Calculations on Ba3B6O11(OH)2 (Pc) with DFT (r2SCAN) yield a highest polar longitudinal frequency of 3437 cm-1.